Simulation summary

calcium magnesium phosphide (Ca2MgP2) [Cmc2_1] | DFT (r2SCAN) | Froehlich coupling parameter of the electron polaron 0.938 | polaronic binding energy of a conduction electron 38 meV | electron polaron effective mass 0.49 m0 | α_h 1.34 | hole polaron binding energy 54 meV | hole polaron effective mass 1.2 m0
YAsP4 [P2_1/m] | DFT (r2SCAN) | Froehlich coupling parameter of the electron polaron 0.185 | polaronic binding energy of a conduction electron 4.8 meV | electron polaron effective mass 0.48 m0 | α_h 0.241 | hole polaron binding energy 6.2 meV | hole polaron effective mass 0.84 m0
calcium aluminum phosphide (Ca3Al2P4) [C2/c] | DFT (r2SCAN) | Froehlich coupling parameter of the electron polaron 1.35 | polaronic binding energy of a conduction electron 50 meV | electron polaron effective mass 1.2 m0 | α_h 0.897 | hole polaron binding energy 33 meV | hole polaron effective mass 0.48 m0
lanthanum aluminum oxide (La3Al5O12) [Ia-3d] | DFT (r2SCAN) | Froehlich coupling parameter of the electron polaron 3.12 | polaronic binding energy of a conduction electron 232 meV | electron polaron effective mass 2.3 m0 | α_h 4.15 | hole polaron binding energy 314 meV | hole polaron effective mass 5.7 m0
Na2WO2F4 [Pbcn] | DFT (r2SCAN) | Froehlich coupling parameter of the electron polaron 21.4 | α_h 22.4 | average LO phonon energy 43 meV
SrZnF4 [Cmc21] | DFT (r2SCAN) | Froehlich coupling parameter of the electron polaron 4.79 | polaronic binding energy of a conduction electron 208 meV | electron polaron effective mass 1.9 m0 | α_h 16.7 | average LO phonon energy 40 meV
CaS3O10 [P2_1/c] | DFT (r2SCAN) | Froehlich coupling parameter of the electron polaron 3.81 | polaronic binding energy of a conduction electron 236 meV | electron polaron effective mass 2.3 m0 | α_h 13.3 | average LO phonon energy 59 meV
strontium aluminum nitride (Sr3Al2N4) [C2/c] | DFT (r2SCAN) | Froehlich coupling parameter of the electron polaron 2.26 | polaronic binding energy of a conduction electron 131 meV | electron polaron effective mass 1.7 m0 | α_h 2.63 | hole polaron binding energy 153 meV
γ-indium monoselenide | r²SCAN+rVV10 and r²SCAN | Froehlich coupling parameter of the electron polaron 0.271 | polaronic binding energy of a conduction electron 7.0 meV | electron polaron effective mass 0.12 m0 | α_h 0.566 | hole polaron binding energy 15 meV | average LO phonon energy 26 meV
SrSc2Te4 [Pnma] | r²SCAN+rVV10 and r²SCAN | Froehlich coupling parameter of the electron polaron 0.936 | polaronic binding energy of a conduction electron 25 meV | electron polaron effective mass 0.66 m0 | α_h 0.846 | hole polaron binding energy 23 meV | hole polaron effective mass 0.54 m0
KAs [P212121] | r²SCAN+rVV10 and r²SCAN | Froehlich coupling parameter of the electron polaron 1.35 | polaronic binding energy of a conduction electron 21 meV | electron polaron effective mass 0.61 m0 | α_h 2.19 | hole polaron binding energy 34 meV | hole polaron effective mass 1.7 m0
Sn(SeO3)2 [Pa-3] | DFT (r2SCAN) | Froehlich coupling parameter of the electron polaron 1.51 | polaronic binding energy of a conduction electron 101 meV | electron polaron effective mass 0.57 m0 | average LO phonon energy 66 meV
P2TeO7 [P-1] | DFT (r2SCAN) | Froehlich coupling parameter of the electron polaron 3.91 | polaronic binding energy of a conduction electron 280 meV | electron polaron effective mass 3.7 m0 | α_h 6.39 | average LO phonon energy 67 meV
Ag2CdSnSe2S2 [C2] | r²SCAN+rVV10 and r²SCAN | Froehlich coupling parameter of the electron polaron 0.242 | polaronic binding energy of a conduction electron 6.1 meV | electron polaron effective mass 0.087 m0 | α_h 0.663 | hole polaron binding energy 17 meV | average LO phonon energy 25 meV
In3GaO6 [Cmc21] | DFT (r2SCAN) | Froehlich coupling parameter of the electron polaron 1.08 | polaronic binding energy of a conduction electron 64 meV | electron polaron effective mass 0.24 m0 | α_h 4.35 | hole polaron binding energy 272 meV | average LO phonon energy 58 meV
half-Heusler LiMgBi [F-43m] | r²SCAN+rVV10 and r²SCAN | Froehlich coupling parameter of the electron polaron 0.182 | polaronic binding energy of a conduction electron 5.7 meV | electron polaron effective mass 0.074 m0 | α_h 0.457 | hole polaron binding energy 14 meV | hole polaron effective mass 0.47 m0
PbBAsO5 [P3_1] | DFT (r2SCAN) | Froehlich coupling parameter of the electron polaron 3.79 | polaronic binding energy of a conduction electron 170 meV | electron polaron effective mass 2.0 m0 | α_h 7.56 | average LO phonon energy 42 meV
magnesium gallium aluminum sulfide (MgGaAlS4) [I-4] | DFT (r2SCAN) | Froehlich coupling parameter of the electron polaron 0.852 | polaronic binding energy of a conduction electron 40 meV | electron polaron effective mass 0.39 m0 | average LO phonon energy 47 meV
LiSr2(CN2)I3 [Fd-3m] | DFT (r2SCAN) | Froehlich coupling parameter of the electron polaron 3.25 | polaronic binding energy of a conduction electron 87 meV | electron polaron effective mass 1.2 m0 | α_h 5.60 | average LO phonon energy 26 meV
Cd2Si2As3P [C2] | DFT (r2SCAN) | Froehlich coupling parameter of the electron polaron 0.137 | polaronic binding energy of a conduction electron 4.2 meV | electron polaron effective mass 0.14 m0 | α_h 0.194 | hole polaron binding energy 5.8 meV | hole polaron effective mass 0.22 m0
ScAs3O9 [Cc] | DFT (r2SCAN) | Froehlich coupling parameter of the electron polaron 2.33 | polaronic binding energy of a conduction electron 166 meV | electron polaron effective mass 1.0 m0 | average LO phonon energy 69 meV
cesium silver vanadium sulfide (Cs2AgVS4) [Fddd] | r²SCAN+rVV10 and r²SCAN | Froehlich coupling parameter of the electron polaron 6.19 | α_h 4.08 | hole polaron binding energy 73 meV | average LO phonon energy 17 meV
calcium gold fluoride (CaAu2F8) [I422] | DFT (r2SCAN) | Froehlich coupling parameter of the electron polaron 5.12 | polaronic binding energy of a conduction electron 242 meV | average LO phonon energy 44 meV
wurtzite boron phosphide | DFT (r2SCAN) | Froehlich coupling parameter of the electron polaron 0.008 | polaronic binding energy of a conduction electron 0.86 meV | electron polaron effective mass 0.34 m0 | α_h 0.009 | hole polaron binding energy 0.91 meV | hole polaron effective mass 0.42 m0